Simulation summary

r²SCAN gives LaWN<sub>3</sub> in P4/mbm, #127 an energy above hull of 56 meV/atom, a cohesive energy of 6.42 eV/atom, a states at Fermi level of 0.20 per eV per atom, an unenhanced Sommerfeld coefficient of 2.30 mJ/(mol K²), a density of 9.54 g/cm³ and a formation energy with spin-orbit coupling of -1.155 eV/atom.

PBEsol+DMFT predicts that Ba<sub>2</sub>VS<sub>2</sub>Se<sub>2</sub> in I4/mmm, #139 (keeping the Ba<sub>2</sub>TaS<sub>2</sub>Se<sub>2</sub> lattice) has an electronic heat capacity coefficient γ of 33.460 mJ/(mol K²).

r2SCAN+rVV10 gives Cu2PdTe6 in P-31m an energy above hull of 21 meV/atom, a cohesive energy of 3.21 eV/atom, a states at Fermi level of 0.49 per eV per atom, an unenhanced Sommerfeld coefficient of 10.44 mJ/(mol K²), a density of 7.79 g/cm³ and a formation energy with spin-orbit coupling of -0.127 eV/atom.

r²SCAN predicts that LaIrPtAl<sub>2</sub> in P4/nmm, #129 has an energy above hull of 0.0 meV/atom, a cohesive energy of 5.90 eV/atom, a states at Fermi level of 0.55 per eV per atom, an unenhanced Sommerfeld coefficient of 6.45 mJ/(mol K²), a density of 10.06 g/cm³ and a formation energy with spin-orbit coupling of -1.105 eV/atom.

PBEsol+DMFT gives Co3CuSe4S4 in C2/m an electronic heat capacity coefficient γ of 10.39 mJ/(mol K²).

r²SCAN predicts that amorphous W55P24Si21 (remark: a learned potential made the glass) has a states at Fermi level of 0.46 per eV per atom and a bare Sommerfeld coefficient of 1.3 ×10⁻⁴ k_B/K per atom.

PET-OMAD-S (machine-learned potential) predicts that Sc<sub>3</sub>AlO in Pm-3m, #221 has a lowest optical phonon at the zone centre (negative if imaginary) of 229.8 cm⁻¹, a mean linear thermal expansion coefficient at 300 K of 12.09 10⁻⁶/K, a mean Grüneisen parameter at 300 K of 1.620, a heat capacity at constant pressure at 300 K of 109.20 J/(mol K) and an entropy at 298.15 K of 115.50 J/(mol K).

r²SCAN gives W<sub>77</sub>Si<sub>5</sub>N<sub>18</sub> glass (remark: a learned potential made the glass; some cells are partly ordered) a states at Fermi level of 0.52 per eV per atom and a bare Sommerfeld coefficient of 1.4 ×10⁻⁴ k_B/K per atom.

r²SCAN gives SrAg<sub>3</sub>Au<sub>2</sub> in P6/mmm, #191 an energy above hull of 34 meV/atom, a cohesive energy of 3.24 eV/atom, a states at Fermi level of 0.34 per eV per atom, an unenhanced Sommerfeld coefficient of 4.74 mJ/(mol K²), a density of 10.38 g/cm³ and a formation energy with spin-orbit coupling of -0.361 eV/atom.

r²SCAN gives Ba<sub>9</sub>Al<sub>4</sub> in I4/m, #87 an energy above hull of 51 meV/atom, a cohesive energy of 2.63 eV/atom, a states at Fermi level of 1.22 per eV per atom, an unenhanced Sommerfeld coefficient of 37.6 mJ/(mol K²) and a density of 3.91 g/cm³.

r2SCAN+U predicts that SrFe<sub>3</sub>(P<sub>2</sub>O<sub>7</sub>)<sub>2</sub> in P2<sub>1</sub>/c, #14 has a vibrational entropy (50 K) of 20 J/(mol K), a vibrational entropy (100 K) of 90 J/(mol K), a vibrational entropy (200 K) of 240 J/(mol K), a vibrational entropy (298 K) of 370 J/(mol K), a vibrational entropy (600 K) of 667 J/(mol K) and a vibrational entropy (1000 K) of 922 J/(mol K).

r²SCAN predicts that MoMn<sub>3</sub>Ni<sub>12</sub> in P4/mmm, #123 has an energy above hull of 17 meV/atom, a cohesive energy of 4.60 eV/atom, a states at Fermi level of 0.53 per eV per atom, an unenhanced Sommerfeld coefficient of 19.8 mJ/(mol K²) and a density of 8.86 g/cm³.

PET-MAD, harmonic, on a structure that the potential relaxed and DFT didn't gives Al<sub>2</sub>B<sub>5</sub> in C2/m, #12 a ratio of the lowest phonon gap's upper edge to its lower (1 if there is no gap) by a learned potential of 1, a zero-point energy by a learned potential of 101.4 meV per atom and a vibrational entropy at 298 K by a learned potential of 71.4 J/(mol K).

r²SCAN gives MnNiAs in P-62m, #189 a vibrational entropy (50 K) of 8.4 J/(mol K), a vibrational entropy (100 K) of 31.5 J/(mol K), a vibrational entropy (200 K) of 71.7 J/(mol K), a vibrational entropy (298 K) of 99.0 J/(mol K), a vibrational entropy (600 K) of 149.7 J/(mol K) and a vibrational entropy (1000 K) of 187.5 J/(mol K).

r²SCAN gives CuInZrS<sub>3</sub> in P2<sub>1</sub>/m, #11 a vibrational entropy (50 K) of 36.6 J/(mol K), a vibrational entropy (100 K) of 84.6 J/(mol K), a vibrational entropy (200 K) of 162.6 J/(mol K), a vibrational entropy (298 K) of 216.0 J/(mol K), a vibrational entropy (600 K) of 316.8 J/(mol K) and a vibrational entropy (1000 K) of 392.4 J/(mol K).

r²SCAN predicts that Au<sub>3</sub>GeP<sub>7</sub> in P2<sub>1</sub>/m, #11 has an energy above hull of 23 meV/atom, a cohesive energy of 3.55 eV/atom, a states at Fermi level of 0.07 per eV per atom, an unenhanced Sommerfeld coefficient of 1.9 mJ/(mol K²), a density of 7.14 g/cm³ and a formation energy with spin-orbit coupling of -0.115 eV/atom.

r²SCAN predicts that ZrNiPdSn in F-43m has an energy above hull of 118 meV/atom, a cohesive energy of 5.01 eV/atom, a states at Fermi level of 0.46 per eV per atom, an unenhanced Sommerfeld coefficient of 4.32 mJ/(mol K²), a density of 9.30 g/cm³ and a formation energy with spin-orbit coupling of -0.584 eV/atom.

r²SCAN gives FePd9In2 in P4/mmm an energy above hull of 22 meV/atom, a cohesive energy of 4.23 eV/atom, a states at Fermi level of 0.62 per eV per atom, an unenhanced Sommerfeld coefficient of 17.5 mJ/(mol K²) and a density of 11.13 g/cm³.

PBEsol+DMFT gives CrB-type YCo in Cmcm, #63 an electronic heat capacity coefficient γ of 6.486 mJ/(mol K²).

r²SCAN gives ScPtGe in P-62m an energy above hull of 48 meV/atom, a cohesive energy of 5.63 eV/atom, a states at Fermi level of 0.27 per eV per atom, an unenhanced Sommerfeld coefficient of 1.92 mJ/(mol K²), a density of 9.99 g/cm³ and a formation energy with spin-orbit coupling of -1.094 eV/atom.

PBEsol+DMFT gives VPt2S6 in P-3m1 (at 4 GPa) an electronic heat capacity coefficient γ of 36.342 mJ/(mol K²).

r²SCAN gives double perovskite Ba<sub>2</sub>TmRuO<sub>6</sub> an isochoric heat capacity (50 K) of 46 J/(mol K), an isochoric heat capacity (100 K) of 106 J/(mol K), an isochoric heat capacity (200 K) of 173 J/(mol K), an isochoric heat capacity (298 K) of 205 J/(mol K), an isochoric heat capacity (600 K) of 236 J/(mol K) and an isochoric heat capacity (1000 K) of 244 J/(mol K).

r2SCAN+U, quasi-harmonic to first order, at constant pressure, with the electrons' part, if any predicts that BaCu<sub>3</sub>O<sub>4</sub> in Pm-3n, #223 has a heat capacity at constant pressure at 300 K by r2SCAN+U of 177.6 J/(mol K).

r²SCAN gives CoNiSi<sub>4</sub> in R-3m, #166 an energy above hull of 0.0 meV/atom, a cohesive energy of 5.10 eV/atom, a states at Fermi level of 0.17 per eV per atom, an unenhanced Sommerfeld coefficient of 2.40 mJ/(mol K²) and a density of 5.03 g/cm³.